First-principles data

WNbGeSi3 (Pm) by optB88-vdW -> volume of the conventional unit cell 179.4 Å³, number of atoms in the cell 12
BaCdO2 (P4/mmm) by r2SCAN+rVV10 -> unit cell volume (4 atoms) 68.85 Å³
ZrPtPdMg (F-43m) by SevenNet-0 (machine-learned potential) -> unit-cell volume 282.7 Å³, number of formula units Z 4
Pb2CGe (P-4m2) by MACE-MPA-0 (machine-learned potential) -> volume of the conventional unit cell (4 atoms) 99.89 Å³
Sr2NiO4 (I4/mmm) by r2SCAN+U -> unit cell volume (Z = 2) 180.5 Å³
Y2Rh4Ge3Sb (P-4m2) by r²SCAN -> volume of the unit cell 182.8 Å³, number of formula units Z 1, volume per atom 18.28 Å³
Bi-I by GGA-PBEsol -> unit cell volume (hexagonal axes, 6 atoms) 206.5 Å³
ZnGa2SnN4 (Pm) by PET-MAD-S 1.6 (machine-learned potential) -> volume of the unit cell 99.42 Å³, number of atoms in the cell 8
K2PbCl6 (P2_1/c) by r²SCAN -> unit cell volume 535.9 Å³, number of atoms in the cell 18, volume per atom 29.77 Å³
Cu2CoSnTe4 (C2) by PET-OMat-S (machine-learned potential) -> unit cell volume (Z = 2) 451.5 Å³
MoReS4 (P-6m2) by PBE+D3(BJ) -> cell volume V 102.1 Å³, number of atoms in the cell 6
Ruddlesden-Popper Sr2MnO4 by GGA-PBE -> volume of the conventional unit cell 182.4 Å³, number of formula units Z 2
Rb2KAu3Sb2 (R-3m) by r²SCAN -> unit-cell volume (hexagonal axes, 24 atoms) 793.4 Å³, volume per atom 33.06 Å³
CuZn2GaS4 (P-42m) by r²SCAN -> unit-cell volume (8 atoms) 152.6 Å³
NaSi2BO6 (P1) by r²SCAN -> volume of the conventional unit cell 234.0 Å³, number of atoms in the cell 20
Rh4Co (R-3m) by MACE-MPA-0 (machine-learned potential) -> unit cell volume (hexagonal axes) 206.2 Å³, number of atoms in the cell 15, volume per atom 13.74 Å³
LuPt (Pnma) by r²SCAN -> unit-cell volume (Z = 4) 165.5 Å³
VMo3SSe7 (P3m1) by rVV10 -> conventional cell volume 250.6 Å³, number of atoms in the cell 12
ZrN (P63/mmc) by PET-OMat-S (machine-learned potential) -> unit-cell volume (Z = 2) 50.55 Å³
In4As3Bi (P-43m) by revPBE0 -> conventional cell volume (8 atoms) 249.1 Å³
Co2Cu3Au3 (P2/m) by EAM (force field) -> unit-cell volume (Z = 1) 109.9 Å³
ThGeO4 (P6_222) by r²SCAN -> unit cell volume 301.0 Å³, number of atoms in the cell 18, volume per atom 16.72 Å³
Zr3Rh2PdAl3 (P-62m) by GGA-PBEsol -> conventional cell volume 152.8 Å³, number of atoms in the cell 9
MgScAlTe4 (I-4) by rVV10 -> conventional cell volume (14 atoms) 488.8 Å³
ScGaN2 (R-3m) by r2SCAN+rVV10 -> unit cell volume (hexagonal axes) 124.4 Å³, number of atoms in the cell 12
CsRbGeI6 (F-43m) by GGA-PBE -> unit cell volume 1615 Å³, number of atoms in the cell 36, volume per atom 44.86 Å³
simple cubic As by r2SCAN+D3(BJ) -> cell volume (1 atom) 19.70 Å³, volume per atom 19.70 Å³
W4Fe4Si3As (P-43m) by r²SCAN -> unit cell volume (12 atoms) 169.1 Å³
BaCu2Sb2 (I4/mmm) by r²SCAN -> cell volume (Z = 2) 242.4 Å³
Fe2MnCo5Al4 (I4/mmm) by MACE-MPA-0 (machine-learned potential) -> cell volume (Z = 2) 285.8 Å³
NbC (P-6m2) by GGA-PBEsol -> unit-cell volume (Z = 1) 22.66 Å³
RbScO2 (R-3m) by r²SCAN -> conventional cell volume (hexagonal axes) 175.8 Å³, number of formula units Z 3, volume per atom 14.65 Å³